DFT results

DFT-r2SCAN gives CsRbAuF6 (space group Cm) a Bader partial charge averaged over Cs sites of 0.94 e, a Bader partial charge averaged over Rb sites of 0.93 e, a Bader partial charge averaged over Au sites of 1.86 e and a Bader partial charge averaged over F sites of -0.62 e.
DFT-r2SCAN gives Ir₆TaTi₅ (space group Immm) a Bader partial charge averaged over Ti sites of 1.53 e, a Bader partial charge averaged over Ta sites of 1.09 e and a Bader partial charge averaged over Ir sites of -1.46 e.
DFT-r2SCAN predicts that Bi₄Ir₂O₁₁ (space group P-1) has a Bader partial charge averaged over Bi sites of 1.97 e, a Bader partial charge averaged over Ir sites of 2.07 e and a Bader partial charge averaged over O sites of -1.09 e.
DFT-r2SCAN predicts that silver chromate (space group I-42m) has a Bader partial charge averaged over Ag sites of 0.80 e, a Bader partial charge averaged over Cr sites of 2.15 e and a Bader partial charge averaged over O sites of -0.94 e.
DFT-r2SCAN gives Cs₂F₆IrNa (space group R-3m) a Bader partial charge averaged over Cs sites of 0.93 e, a Bader partial charge averaged over Na sites of 0.90 e, a Bader partial charge averaged over Ir sites of 1.68 e and a Bader partial charge averaged over F sites of -0.74 e.
DFT-r2SCAN gives CPSb₂Zr₄ (space group P-3m1) a Bader partial charge averaged over Zr sites of 1.62 e, a Bader partial charge averaged over C sites of -2.18 e, a Bader partial charge averaged over Sb sites of -1.22 e and a Bader partial charge averaged over P sites of -1.86 e.
r²SCAN+U gives BaMn₂O₁₄P₄ (space group P-1) a Bader partial charge averaged over Ba sites of 1.72 e, a Bader partial charge averaged over Mn sites of 1.97 e, a Bader partial charge averaged over P sites of 3.87 e and a Bader partial charge averaged over O sites of -1.51 e.
DFT-r2SCAN gives HfNb₆Sn₆ (space group P6/mmm) a Bader partial charge averaged over Hf sites of 1.37 e, a Bader partial charge averaged over Nb sites of 0.52 e and a Bader partial charge averaged over Sn sites of -0.75 e.